{"formula": "KRb3CdP2", "sg": "R3m", "xc": "PET-OMat-S (machine-learned potential)", "cell volume per atom [Å^3/atom]": 40.4}
{"formula": "MgRhAg", "sg": "P3m1", "xc": "DFT-r2SCAN", "theoretical band-gap energy [eV]": 0.00}
{"formula": "ordered Ge0.125Si0.875", "sg": "Cmm2", "xc": "GFN1-xTB (tight binding)", "cell volume per atom [Å^3/atom]": 23.4}
{"formula": "Ni6GaSb", "sg": "P4/mmm", "xc": "DFT-r2SCAN", "DOS at E_F with SOC [per eV per atom]": 0.61}
{"formula": "Sc6AuAs2Se3", "sg": "C2/m", "xc": "DFT-r2SCAN", "number of electrons in occupied 4p states per As atom": 4.1, "E_F-referenced center of mass of the occupied As 4p partial DOS [eV]": -3.31, "number of electrons in occupied 4p states per Se atom": 4.8, "E_F-referenced center of mass of the occupied Se 4p partial DOS [eV]": -4.74}
{"formula": "monoclinic As2Te3", "xc": "rVV10", "frequency of the lowest Γ-point optical mode (negative values denote imaginary frequencies) [cm-1]": 38.27}
{"formula": "BaPd3Sn2", "sg": "P6mm", "xc": "DFT-r2SCAN", "cell volume per atom [Å^3/atom]": 22.6}
{"formula": "Sc5Ni2Au", "sg": "I4/mcm", "xc": "DFT-r2SCAN", "cell volume per atom [Å^3/atom]": 19.0}
{"formula": "AgMg2AlSe4", "sg": "I-42m", "xc": "r2SCAN+rVV10", "cell volume per atom [Å^3/atom]": 25.2}
{"formula": "ScPt7Ge2", "sg": "I4/mmm", "xc": "DFT-r2SCAN", "remark": "metallic, and in good metals electrons carry most of the heat", "K/μ": 3.00, "longitudinal speed of sound [km s⁻¹]": 4.33, "transverse acoustic velocity [km s⁻¹]": 2.08, "average sound velocity [km s⁻¹]": 2.34, "characteristic Debye temperature Θ [K]": 275, "κ_ph,min [W/(m K)]": 0.74}
{"formula": "La5P4S", "sg": "I4/mmm", "xc": "r2SCAN+rVV10", "mean atoms-in-molecules (AIM) charge on La [e]": 1.69, "mean atoms-in-molecules (AIM) charge on P [e]": -1.75, "mean atoms-in-molecules (AIM) charge on S [e]": -1.46}
{"formula": "Cs2Zn3PuF12", "sg": "C2/m", "xc": "r2SCAN+U", "number of electrons in occupied 5p states per Cs atom": 6.0, "cesium 5p band centre (filled states only, valence band top at zero) [eV]": -6.77, "number of electrons in occupied 3d states per Zn atom": 9.9, "zinc 3d band centre (filled states only, valence band top at zero) [eV]": -3.66, "number of electrons in occupied 6d states per Pu atom": 1.1, "plutonium 6d band centre (filled states only, valence band top at zero) [eV]": -4.98}
{"formula": "Cu2SnI4", "sg": "C2/m", "xc": "r2SCAN+rVV10", "m_e* at 4° from the ab-plane normal [m0]": 0.37, "b-axis electron effective mass [m0]": 0.41, "effective mass of electrons at an angle of 4° to the crystallographic a axis [m0]": 0.97}
{"formula": "SiGe", "sg": "Imm2", "case": "-1.6% biaxial strain in the (001) plane", "xc": "PET-OMat-S (machine-learned potential)", "frequency of the lowest Γ-point optical mode (negative values denote imaginary frequencies) [cm-1]": 96.35}
{"formula": "Ti4FeAl2O", "sg": "P-3m1", "xc": "DFT-r2SCAN", "shortest Ti–O distance [Å]": 2.13, "shortest Ti–Fe distance [Å]": 2.55, "shortest Ti–Al distance [Å]": 2.76}
{"formula": "MnP-structured PtSi(111) covered by Pt(111)", "xc": "r2SCAN+rVV10", "interfacial spacing d [Å]": 1.73}
{"formula": "PON", "sg": "Cc", "case": "negative charge carriers (e⁻)", "xc": "HSE06 + spin-orbit coupling", "S at carrier concentration 1e+18 cm⁻³ and T = 300 K [μV K⁻¹]": -501, "S at carrier concentration 1e+19 cm⁻³ and T = 300 K [μV K⁻¹]": -306, "S at carrier concentration 1e+20 cm⁻³ and T = 300 K [μV K⁻¹]": -130, "S at carrier concentration 1e+21 cm⁻³ and T = 300 K [μV K⁻¹]": -37}
{"formula": "Ti5Si2Sb2", "sg": "Cmce", "xc": "DFT-r2SCAN", "imaginary part of the dielectric constant due to interband transitions at 0.5 eV": 68, "imaginary part of the dielectric constant due to interband transitions at 0.75 eV": 53, "imaginary part of the dielectric constant due to interband transitions at 1 eV": 36, "imaginary part of the dielectric constant due to interband transitions at 1.25 eV": 25, "imaginary part of the dielectric constant due to interband transitions at 1.5 eV": 20, "imaginary part of the dielectric constant due to interband transitions at 2 eV": 15}
{"formula": "MoSTe on PbI2", "xc": "r2SCAN+rVV10", "interlayer binding energy [meV/Å²]": 12.0, "vdW gap width [Å]": 3.85, "interface dipole potential step [eV]": 0.0122}
{"formula": "Hg2CdSe3", "sg": "Cc", "xc": "r2SCAN+rVV10", "remark": "without LO-TO splitting", "highest-frequency Γ mode without LO–TO splitting [cm-1]": 189}
{"formula": "Fr4TlSbCl12", "sg": "P4/mmm", "case": "121Sb Mössbauer parameters", "xc": "r2SCAN+rVV10", "antimony isomer shift referenced to InSb [mm/s]": 4.55, "e²qQ for Sb [mm/s]": 0.37, "electric field gradient V_zz at Sb [×10²¹ V/m²]": -0.83, "η of the EFG at Sb": 0.00}
{"formula": "Ca8AuSb5", "sg": "I-4", "xc": "r2SCAN+rVV10", "K/μ": 1.76, "longitudinal speed of sound [km s⁻¹]": 4.03, "transverse acoustic velocity [km s⁻¹]": 2.29, "average sound velocity [km s⁻¹]": 2.54, "characteristic Debye temperature Θ [K]": 245, "κ_ph,min [W/(m K)]": 0.50}
{"formula": "KScTe2", "sg": "R-3m", "xc": "DFT (LDA)", "theoretical band-gap energy [eV]": 0.56}
{"formula": "Sn5O6", "sg": "P21/c", "case": "at a temperature of 600 K", "xc": "r2SCAN+rVV10", "cubic anharmonic force as a percentage of the harmonic force at classical thermal displacements": 23, "Γ_4ph as a percentage of Γ_total for heat-carrying phonons": 15, "percentage of lattice thermal conductivity from wave-like tunnelling": 13}